Simulation summary

Compound  Space group  Case  Theory  Result
HfTiSi2  P4/mmm  -  PBE  N(E) within ~0.2 eV of E_F 0.273 states/eV per atom; average Fermi velocity 3.279 10⁵ m/s
TaNbN2  Pmm2  at 1.5 GPa  PBE  N(E) within ~0.2 eV of E_F 0.057 states/eV per atom
zinc-blende Sn₀.₅Ge₀.₅  -  +0.8% biaxial strain in the (001) plane  LDA  N(E) within ~0.2 eV of E_F 0.065 states/eV per atom
ScH₂  Fm3̄m, cubic  on the lattice of LuH2  WC  N(E) within ~0.2 eV of E_F 0.276 states/eV per atom; average Fermi velocity 5.002 10⁵ m/s